* Zn2Si2P3As (C2, no. 5): DFT (r2SCAN) harmonic mean of the directional hole effective masses 0.265 m0
* C30H36Br2N2O4 (P-1, no. 2), at 0.5 GPa: optB88-vdW (remark: doubtful) harmonic mean of the directional hole effective masses 3.190 m0
* CdI2-type NiO2, +1.12% shear strain between [11-20] and [1-100]: r²SCAN+D3(BJ) (remark: doubtful) harmonic mean of the directional hole effective masses 3.489 m0
* SrSn3Ti4O12 (Amm2), at 4 GPa: DFT (r2SCAN) harmonic mean of the directional hole effective masses 0.641 m0
* Sn5S2SeTe2 (I4mm, no. 107): LAK harmonic mean of the directional hole effective masses 0.382 m0, median optical excitation energy 1.982 eV
* Pb4ZnSeTe4 (I4/mmm, no. 139): SCAN+rVV10 harmonic mean of the directional hole effective masses 0.159 m0
* K2ThSnS4 (P2/m, no. 10): vdW-DF-cx harmonic mean of the directional hole effective masses 0.597 m0
* C6Al2Cl10N2S4 (P-1, no. 2), at 2 GPa: DFT (LDA) harmonic mean of the directional hole effective masses 2.744 m0
* NaSeO4 (P-1, no. 2): DFT (LDA) (remark: doubtful) harmonic mean of the directional hole effective masses 6.736 m0
* Ge8H19AlCl2N2 (P21): r²SCAN+D3(BJ) harmonic mean of the directional hole effective masses 2.260 m0
* CaAt2 (P-3m1, no. 164): r²SCAN+D3(BJ) harmonic mean of the directional hole effective masses 0.558 m0
* MgAl2O4 (R3m, no. 160): hybrid DFT (HSE06) (remark: doubtful) harmonic mean of the directional hole effective masses 2.091 m0
* KGaSe2 (I-42d, no. 122): DFT (PBEsol) harmonic mean of the directional hole effective masses 0.528 m0, elastic stiffness coefficient c11 63.36 GPa, elastic stiffness coefficient c12 23.23 GPa, elastic stiffness coefficient c13 18.66 GPa, elastic stiffness coefficient c33 22.27 GPa
* Zn4TeSe3 (P-43m): DFT (PBEsol) harmonic mean of the directional hole effective masses 0.198 m0, Hill shear modulus 27.30 GPa, modulus of elasticity (Hill average) 71.21 GPa, maximum phonon frequency at Γ (simulation cell) 204.1 1/cm, energy relative to the composition-weighted average of ZnTe and ZnSe in their F-43m forms 18.03 meV per atom, Hill-averaged Poisson ratio 0.304
* C9H8ClNO3 (P-1, no. 2), at 1.5 GPa: rVV10 (remark: doubtful) harmonic mean of the directional hole effective masses 4.121 m0
* CdIn2SnO6 (R3, no. 146): DFT (PBEsol) harmonic mean of the directional hole effective masses 1.931 m0, Hill shear modulus 55.18 GPa, modulus of elasticity (Hill average) 148.2 GPa, elastic stiffness coefficient c11 266.5 GPa, elastic stiffness coefficient c12 147.2 GPa
* CdHgZn2Te4 (I-4, no. 82): TASK harmonic mean of the directional hole effective masses 0.213 m0
* Ca2HfTiO6 (I4/m, no. 87), at 6 GPa: GLLB-SC (remark: doubtful) harmonic mean of the directional hole effective masses 0.889 m0
* Ag2GaBSe4 (I-4, no. 82): DFT (r2SCAN) (remark: doubtful) harmonic mean of the directional hole effective masses 0.714 m0
* Mg2PtO4 (Pbam, no. 55): DFT (r2SCAN) (remark: doubtful) harmonic mean of the directional hole effective masses 3.121 m0
* Sc3InY2N6 (P3m1, no. 156): DFT (r2SCAN) harmonic mean of the directional hole effective masses 0.605 m0
* LiGePSe (R3m, no. 160): revTPSS (remark: doubtful: the gap is so narrow that the bands may be inverted) harmonic mean of the directional hole effective masses 0.319 m0
* LiCd2InSe4 (I-42m), +3% biaxial strain in the (001) plane: DFT (PBEsol) harmonic mean of the directional hole effective masses 0.315 m0, E_strained − E_unstrained 5.158 meV per atom, mean in-plane stress σ_∥ (positive = tensile) 0.998 GPa
* Cs2ZnCl4 (I4/mmm): hybrid DFT (HSE06) (remark: doubtful) harmonic mean of the directional hole effective masses 7.167 m0
* Ga2AlAs3 (Cmc21): DFT (PBEsol) harmonic mean of the directional hole effective masses 0.150 m0
* SrAlGaS2Se2 (Ama2, no. 40): PBEsol+D3(BJ) harmonic mean of the directional hole effective masses 0.745 m0
* ordered GaP0.875Sb0.125 (I-42m, no. 121): TPSS harmonic mean of the directional hole effective masses 0.206 m0
* ZrSiSe4 (I4_1/amd, no. 141): DFT (LDA) harmonic mean of the directional hole effective masses 0.813 m0
* BaSiSe3 (C2/m): r²SCAN+D4 (remark: doubtful) harmonic mean of the directional hole effective masses 0.958 m0
* Mg5ZnSe5Te (P3): DFT (r2SCAN) harmonic mean of the directional hole effective masses 0.575 m0
* SrSe3 (P-42_1m, no. 113): mTASK harmonic mean of the directional hole effective masses 1.427 m0, median optical excitation energy 5.600 eV
* C18H14O2S2 (P-1, no. 2): MGGAC (remark: doubtful) harmonic mean of the directional hole effective masses 1.572 m0